Ti2V2CN [Imm2] was studied in PBEsol, where its volume of the unit cell (Z = 2) equals 140.9 Å³ and its volume per atom equals 11.74 Å³.
Hf4B2O [P-3m1] was studied in r²SCAN, where its volume of the unit cell equals 98.28 Å³, its number of atoms in the cell equals 7 and its volume per atom equals 14.04 Å³.
InGaN2 [P3m1] was studied in PBE, where its volume of the unit cell equals 55.35 Å³ and its number of formula units Z equals 1.
In2NP [P3m1] was studied in r²SCAN, where its volume of the unit cell (12 atoms) equals 244.0 Å³ and its volume per atom equals 20.33 Å³.
Hf4CuGa [P4/mcc] was studied in r²SCAN, where its volume of the unit cell (Z = 2) equals 228.8 Å³ and its volume per atom equals 19.07 Å³.
Cs2ThI4Br2 [I4/mmm] was studied in PET-OMat-S (machine-learned potential), where its volume of the unit cell equals 894.7 Å³ and its number of atoms in the cell equals 18.
Within r²SCAN, Fe2Co3 [I4/mmm] is found to have a volume of the unit cell (Z = 2) of 113.0 Å³.
antifluorite Mg2Sn was studied in PBE, where its volume of the unit cell equals 314.7 Å³ and its number of atoms in the cell equals 12.
Within PET-OMAD-S (machine-learned potential), WMoRh3Al7 [P312] is found to have a volume of the unit cell of 173.6 Å³ and a number of formula units Z of 1.
Within PBE0, K2SnCl2I4 [C2/m] is found to have a volume of the unit cell (Z = 2) of 706.6 Å³.
Within HSE06, CaAl2Ge2 [P-3m1] is found to have a volume of the unit cell (5 atoms) of 108.4 Å³.
Within PBEsol, CaMg2Sb2 [P-3m1] is found to have a volume of the unit cell (Z = 1) of 138.5 Å³ and a volume per atom of 27.70 Å³.
La2ScAlO6 [C2/m] was studied in LDA, where its volume of the unit cell equals 232.1 Å³, its number of atoms in the cell equals 20 and its volume per atom equals 11.61 Å³.
Within r²SCAN, LiCa2Ag [Fm-3m] is found to have a volume of the unit cell of 435.0 Å³, a number of atoms in the cell of 16 and a volume per atom of 27.19 Å³.
NaPbSnH [P3m1] was studied in r²SCAN, where its volume of the unit cell equals 104.0 Å³ and its number of formula units Z equals 1.
Within HSE06, SrCl2 [P4/nmm] is found to have a volume of the unit cell of 163.6 Å³ and a number of formula units Z of 2.